First-principles data

## BaPt2Au3 in P6/mmm, (20-21) surface
DFT-r2SCAN results
surface energy γ: 1.03 J m⁻²